Formula; Symmetry; Theory; Unit cell volume [Å³]; Number of atoms in the cell
MoRu3V4; Pmmm; r2SCAN; 108.6; 8